Calculated properties

compound, symmetry, system, method, remark, result
Li2 Np1 O6 Pa1, R-3, -, r²SCAN, -, "unsigned on-site spin magnetic moment (Np, w/ SOC) 1.64 μB; total spin mag. moment incl. SO coupling 1.80 μB per formula unit"
La2 Pb1 Se3, P-3m1, -, PBEsol, -, E_form -1.48 eV per atom
Ru(0001)/Hf-terminated SrHfO3(101) (orthorhombic perovskite type), -, -, r2SCAN+rVV10, this method failed a lab check: a work of adhesion's change between two substrates, W_sep 1.63 J/m2; work of adhesion (lesser of the work of separation and twice the metal surface energy) 1.63 J/m2; contact angle 120 degrees
In2 O7 Ti2, C2/m, "Vac_Ti, under the most favorable growth conditions for the defect", r2SCAN with HSE06 band edges, further charges may be stable, defect formation energy of the -2 charge state for E_F at the valence band edge 11.20 eV; defect formation energy of the -3 charge state for E_F at the valence band edge 14.61 eV; defect formation energy of the -4 charge state for E_F at the valence band edge 17.49 eV
ordered In0.125Ga0.875N, Cm, -, r²SCAN, -, E_form -0.55 eV per atom
C22H18Br4O4, C2/m, -, r2SCAN+rVV10, -, energy above hull (E_hull) 230 meV/atom; cohesive energy E_c 4.93 eV per atom; mass density 2.13 g/cm^3
TiTaZn4, F-43m, -, r²SCAN, -, bulk modulus K 142 GPa
C12H16ClN3O2S, P-1, -, r2SCAN+rVV10, -, energy above hull (E_hull) 173 meV/atom; cohesive energy E_c 4.66 eV per atom; mass density 1.53 g/cm^3